r2SCAN+rVV10 predicts that BaSrMgS3 in Pnma has a number of electrons in occupied 5p states per Ba atom of 6.0, a centroid of the occupied Ba 5p PDOS (E_VBM = 0) of -11.58 eV, a number of electrons in occupied 3p states per S atom of 5.5 and a centroid of the occupied S 3p PDOS (E_VBM = 0) of -1.38 eV.

r2SCAN+rVV10 gives AsS (arsenic monosulfide) in Pbcn, No. 60 a number of electrons in occupied 4s states per As atom of 1.8, a centroid of the occupied As 4s PDOS (E_VBM = 0) of -10.51 eV, a number of electrons in occupied 4p states per As atom of 2.9, a number of electrons in occupied 3p states per S atom of 4.4 and a centroid of the occupied S 3p PDOS (E_VBM = 0) of -3.31 eV.

r²SCAN predicts that Y3GeO7 in C222_1, No. 20 has a number of electrons in occupied 2p states per O atom of 4.9 and a centroid of the occupied O 2p PDOS (E_VBM = 0) of -1.96 eV.

r²SCAN gives YCoGa2 in Pnma, No. 62 a number of electrons in occupied 4p states per Ga atom of 2.3 and a centroid of the occupied Ga 4p PDOS (E_F = 0) of -3.12 eV.

r2SCAN+rVV10 gives SrCe5P6 in C2/m, No. 12 a number of electrons in occupied 5d states per Ce atom of 2.0, a number of electrons in occupied 4f states per Ce atom of 1.1, a centroid of the occupied Ce 4f PDOS (E_F = 0) of -0.39 eV, a number of electrons in occupied 3p states per P atom of 3.9 and a centroid of the occupied P 3p PDOS (E_F = 0) of -1.95 eV.

r²SCAN predicts that ZrSnGe2O7 in C2, No. 5 has a number of electrons in occupied 4d states per Zr atom of 1.7, a centroid of the occupied Zr 4d PDOS (E_VBM = 0) of -4.54 eV, a number of electrons in occupied 5s states per Sn atom of 1.8, a centroid of the occupied Sn 5s PDOS (E_VBM = 0) of -3.43 eV, a number of electrons in occupied 5p states per Sn atom of 0.9 and a centroid of the occupied Sn 5p PDOS (E_VBM = 0) of -4.04 eV.

r2SCAN+rVV10 predicts that Sc5AsTe5 in C2/m has a number of electrons in occupied 5s states per Te atom of 1.7, a centroid of the occupied Te 5s PDOS (E_F = 0) of -12.08 eV, a number of electrons in occupied 5p states per Te atom of 4.7 and a centroid of the occupied Te 5p PDOS (E_F = 0) of -3.70 eV.

r²SCAN predicts that LaEuAu2 in P2_1/m, No. 11 has a number of electrons in occupied 4f states per Eu atom of 6.9, a centroid of the occupied Eu 4f PDOS (E_F = 0) of -0.42 eV, a number of electrons in occupied 5d states per Au atom of 9.6 and a centroid of the occupied Au 5d PDOS (E_F = 0) of -4.96 eV.

r²SCAN predicts that Y2NiPt3Si4 in P-4m2 has a number of electrons in occupied 4d states per Y atom of 2.2, a centroid of the occupied Y 4d PDOS (E_F = 0) of -2.91 eV, a number of electrons in occupied 3d states per Ni atom of 8.9, a centroid of the occupied Ni 3d PDOS (E_F = 0) of -2.05 eV, a number of electrons in occupied 5d states per Pt atom of 8.9 and a centroid of the occupied Pt 5d PDOS (E_F = 0) of -4.76 eV.

r²SCAN gives Y3Co2Sn3 in Cmcm, No. 63 a number of electrons in occupied 5p states per Sn atom of 3.1 and a centroid of the occupied Sn 5p PDOS (E_F = 0) of -2.58 eV.

r²SCAN gives CaAl2F8 in C2/c a number of electrons in occupied 3p states per Al atom of 0.5, a centroid of the occupied Al 3p PDOS (E_VBM = 0) of -3.27 eV, a number of electrons in occupied 2p states per F atom of 5.7 and a centroid of the occupied F 2p PDOS (E_VBM = 0) of -1.85 eV.

r²SCAN gives LaIn6Sn in Cmmm, No. 65 a number of electrons in occupied 5d states per La atom of 2.4, a centroid of the occupied La 5d PDOS (E_F = 0) of -2.37 eV, a number of electrons in occupied 4f states per La atom of 0.2, a centroid of the occupied La 4f PDOS (E_F = 0) of -1.20 eV, a number of electrons in occupied 5s states per In atom of 1.2 and a centroid of the occupied In 5s PDOS (E_F = 0) of -4.87 eV.

r2SCAN+rVV10 predicts that Y8ZnAs3Te4 in R-3m, No. 166 has a number of electrons in occupied 4d states per Y atom of 2.1, a number of electrons in occupied 3d states per Zn atom of 9.9, a centroid of the occupied Zn 3d PDOS (E_F = 0) of -7.03 eV, a number of electrons in occupied 4s states per As atom of 1.5, a centroid of the occupied As 4s PDOS (E_F = 0) of -11.24 eV and a number of electrons in occupied 4p states per As atom of 4.0.

r²SCAN predicts that Ba3TaN3Cl2 in P6_3cm, No. 185 has a number of electrons in occupied 3p states per Cl atom of 5.7 and a centroid of the occupied Cl 3p PDOS (E_VBM = 0) of -4.21 eV.

r²SCAN gives V2Cr8Fe in C2/m, No. 12 a number of electrons in occupied 3d states per V atom of 3.9, a centroid of the occupied V 3d PDOS (E_F = 0) of -1.54 eV, a number of electrons in occupied 3d states per Cr atom of 5.1, a centroid of the occupied Cr 3d PDOS (E_F = 0) of -2.30 eV, a number of electrons in occupied 3d states per Fe atom of 6.6 and a centroid of the occupied Fe 3d PDOS (E_F = 0) of -3.71 eV.

r²SCAN predicts that Ba2CaPt9 in R-3m, No. 166 has a number of electrons in occupied 5p states per Ba atom of 6.0, a centroid of the occupied Ba 5p PDOS (E_F = 0) of -13.13 eV, a number of electrons in occupied 5d states per Pt atom of 9.1 and a centroid of the occupied Pt 5d PDOS (E_F = 0) of -3.11 eV.

r2SCAN+rVV10 gives C13H11BrO2S in P-1, No. 2 a number of electrons in occupied 2p states per C atom of 2.8, a centroid of the occupied C 2p PDOS (E_VBM = 0) of -4.87 eV, a number of electrons in occupied 1s states per H atom of 0.7, a centroid of the occupied H 1s PDOS (E_VBM = 0) of -5.70 eV, a number of electrons in occupied 2p states per O atom of 4.5 and a centroid of the occupied O 2p PDOS (E_VBM = 0) of -3.52 eV.

r2SCAN+rVV10 predicts that C10H8I3InO2 in P-1 has a number of electrons in occupied 2p states per C atom of 2.7, a centroid of the occupied C 2p PDOS (E_VBM = 0) of -5.20 eV, a number of electrons in occupied 2p states per O atom of 3.8, a centroid of the occupied O 2p PDOS (E_VBM = 0) of -5.91 eV, a number of electrons in occupied 5p states per I atom of 5.4 and a centroid of the occupied I 5p PDOS (E_VBM = 0) of -0.82 eV.

r²SCAN predicts that ThPu2N4 in Cmcm, No. 63 has a number of electrons in occupied 5f states per Pu atom of 5.0, a centroid of the occupied Pu 5f PDOS (E_F = 0) of -1.38 eV, a number of electrons in occupied 2p states per N atom of 3.8 and a centroid of the occupied N 2p PDOS (E_F = 0) of -2.85 eV.

r²SCAN predicts that La3Co4Ni2 in C2/m, No. 12 has a number of electrons in occupied 5d states per La atom of 2.3, a centroid of the occupied La 5d PDOS (E_F = 0) of -2.28 eV, a number of electrons in occupied 4f states per La atom of 0.2, a centroid of the occupied La 4f PDOS (E_F = 0) of -1.68 eV, a number of electrons in occupied 3d states per Co atom of 7.8 and a centroid of the occupied Co 3d PDOS (E_F = 0) of -2.29 eV.

r²SCAN predicts that La3ScNi8 in R3m, No. 160 has a number of electrons in occupied 3d states per Ni atom of 8.8 and a centroid of the occupied Ni 3d PDOS (E_F = 0) of -1.96 eV.

r2SCAN+rVV10 predicts that KNaGe2Br6 in C2/c, No. 15 has a number of electrons in occupied 3p states per K atom of 6.0, a centroid of the occupied K 3p PDOS (E_VBM = 0) of -13.16 eV, a number of electrons in occupied 4s states per Ge atom of 1.9, a centroid of the occupied Ge 4s PDOS (E_VBM = 0) of -6.17 eV, a number of electrons in occupied 4p states per Ge atom of 1.8 and a number of electrons in occupied 4p states per Br atom of 5.4.

r2SCAN+U gives Tl3CuZn2F9 in C2/m, No. 12 a number of electrons in occupied 6s states per Tl atom of 1.9, a centroid of the occupied Tl 6s PDOS (E_VBM = 0) of -1.88 eV, a number of electrons in occupied 6p states per Tl atom of 0.5, a centroid of the occupied Tl 6p PDOS (E_VBM = 0) of -3.55 eV, a number of electrons in occupied 3d states per Cu atom of 9.1 and a centroid of the occupied Cu 3d PDOS (E_VBM = 0) of -3.63 eV.

r²SCAN predicts that Cu2NiSn3S8 in R-3m, No. 166 has a number of electrons in occupied 3d states per Cu atom of 9.7, a centroid of the occupied Cu 3d PDOS (E_VBM = 0) of -1.70 eV, a number of electrons in occupied 3d states per Ni atom of 8.5, a centroid of the occupied Ni 3d PDOS (E_VBM = 0) of -2.46 eV, a number of electrons in occupied 5s states per Sn atom of 1.2 and a centroid of the occupied Sn 5s PDOS (E_VBM = 0) of -8.44 eV.

r²SCAN predicts that In3Ga in Cmcm has a number of electrons in occupied 4p states per Ga atom of 1.9 and a centroid of the occupied Ga 4p PDOS (E_F = 0) of -3.52 eV.

r2SCAN+U gives CuTa2O6 (copper(II) tantalate) in Immm, No. 71 a number of electrons in occupied 3d states per Cu atom of 9.2, a centroid of the occupied Cu 3d PDOS (E_VBM = 0) of -3.43 eV, a number of electrons in occupied 5d states per Ta atom of 2.3, a centroid of the occupied Ta 5d PDOS (E_VBM = 0) of -3.85 eV, a number of electrons in occupied 2p states per O atom of 4.9 and a centroid of the occupied O 2p PDOS (E_VBM = 0) of -2.58 eV.

r²SCAN gives BaGeOF4 in Pbcm, No. 57 a number of electrons in occupied 5p states per Ba atom of 5.9, a centroid of the occupied Ba 5p PDOS (E_VBM = 0) of -9.94 eV, a number of electrons in occupied 4s states per Ge atom of 0.5, a centroid of the occupied Ge 4s PDOS (E_VBM = 0) of -7.80 eV, a number of electrons in occupied 4p states per Ge atom of 0.8 and a centroid of the occupied Ge 4p PDOS (E_VBM = 0) of -4.96 eV.

r²SCAN predicts that VCr2C in Cmcm, No. 63 has a number of electrons in occupied 3d states per V atom of 3.9, a centroid of the occupied V 3d PDOS (E_F = 0) of -2.35 eV, a number of electrons in occupied 3d states per Cr atom of 5.1, a centroid of the occupied Cr 3d PDOS (E_F = 0) of -2.68 eV, a number of electrons in occupied 2p states per C atom of 3.4 and a centroid of the occupied C 2p PDOS (E_F = 0) of -5.30 eV.

r²SCAN gives Ba3RhSn3 in C2/m, No. 12 a number of electrons in occupied 5p states per Sn atom of 3.4 and a centroid of the occupied Sn 5p PDOS (E_F = 0) of -1.79 eV.

r²SCAN gives RhAgZn2 in P4/mmm a number of electrons in occupied 4d states per Rh atom of 8.8, a centroid of the occupied Rh 4d PDOS (E_F = 0) of -2.35 eV, a number of electrons in occupied 4d states per Ag atom of 9.9, a centroid of the occupied Ag 4d PDOS (E_F = 0) of -5.42 eV, a number of electrons in occupied 3d states per Zn atom of 10 and a centroid of the occupied Zn 3d PDOS (E_F = 0) of -7.44 eV.

r²SCAN gives NbRh3In2 in P4/mmm, No. 123 a number of electrons in occupied 5p states per In atom of 2.1 and a centroid of the occupied In 5p PDOS (E_F = 0) of -4.12 eV.

r2SCAN+rVV10 predicts that Ca4Pt3Bi8 in P-4m2, No. 115 has a number of electrons in occupied 5d states per Pt atom of 9.2, a centroid of the occupied Pt 5d PDOS (E_F = 0) of -3.33 eV, a number of electrons in occupied 6s states per Bi atom of 1.9, a centroid of the occupied Bi 6s PDOS (E_F = 0) of -11.01 eV, a number of electrons in occupied 6p states per Bi atom of 3.6 and a centroid of the occupied Bi 6p PDOS (E_F = 0) of -2.66 eV.